Computed values

Compound & Space group & Method & Remark & Magnetic moment [μB/formula unit] \\
\hline
YCo$_{2}$Ge$_{2}$ & I4/mmm, no. 139 & DFT-r2SCAN & - & 0.00 \\
CoPt3Sn2Se12 & P2/m & r²SCAN+rVV10 & - & 0.00 \\
Cu2HfZrSe4 & P3m1 & DFT-r2SCAN & - & 0.00 \\
Co$_{2}$AgPd & P2/m, no. 10 & revPBE & another spin order may be lower & 3.79 \\
sodium manganese dioxide & I$\bar{4}$2d, no. 122 & r²SCAN+U & - & 0.00 \\
cubic perovskite CaFeO3 & Pm-3m & DFT-r2SCAN & - & 3.67 \\
MgZnMo$_{3}$O$_{8}$ & P6$_{3}$mc, no. 186 & DFT-r2SCAN & - & 0.00 \\
CrSiSe$_{3}$ & R$\bar{3}$, no. 148 & rev-vdW-DF2 & other calculations of this phase find no net moment & 3.0 \\